Simulation summary

At the r2SCAN+rVV10 level, Cs2LiTiSb2 [Ibam, #72] shows an effective mass of holes in the b direction of 9.0 m_0, a m_h* (∥ c) of 10 m_0 and an a-axis hole effective mass of 46 m_0.
At the DFT (r2SCAN) level, Sr2BN2I [P21/m] shows an effective mass of holes in the b direction of 4.0 m_0, a hole effective mass at 11 degrees from the direction perpendicular to the ab plane of 10 m_0 and a m_h* (11° from a) of 29 m_0.
At the DFT (r2SCAN) level, K2LiRh3F12 [R-3m, #166] shows a hole eff. mass (ab plane) of 6.7 m_0 and a m_h* (∥ c) of 33 m_0.
At the DFT (r2SCAN) level, SrSn(AsO4)2 [P-3, #147] shows a hole eff. mass (ab plane) of 4.8 m_0 and a m_h* (∥ c) of 4.2 m_0.